| formula | space group | theory | remark | result |
|---|---|---|---|---|
| (001) Al₃Re₅ surface | P4/nmm, no. 129 | r²SCAN | - | surface energy 1.8 J/m2 |
| tetragonal HfO₂(001) covered by GdAlO₃(100), coincidence cell 4 | - | r2SCAN+rVV10 | - | work of separation 1.49 J/m²; shortest distance across 2.18 Å; interface dipole -0.959 eV |
| Br₅InSnTl₂ | Cmc2₁, no. 36 | r2SCAN+rVV10 | - | energy above hull 90 meV/atom; cohesive energy 2.83 eV/atom; density 5.44 g/cm³; formation energy with spin-orbit coupling -0.756 eV/atom |
| GeI₆Sr₂ | R3̄m, no. 166 | rVV10 | without LO-TO splitting | highest zone-center phonon 166 cm-1 |
| IrTa₂Ti | Ama2, no. 40 | r²SCAN | - | mean Bader basin volume (Ti) 10.1 Å³; mean Bader basin volume (Ta) 15.7 Å³; mean Bader basin volume (Ir) 24.3 Å³ |
| Zn2Sn2As3Sb | P1 | PET-MAD-S 1.6+D3(BJ) (machine-learned potential) | - | volume 26 Å³/atom |
| BaS₃(101) covered by NaHoS₂(0001) | - | r2SCAN+rVV10 | - | work of separation 0.63 J/m²; shortest distance across 2.79 Å; interface dipole -1.84 eV |
| K4GeO4 | P21/c | HSE06 | - | calculated least direct gap 4.56 eV; calculated band gap with spin-orbit coupling 4.53 eV |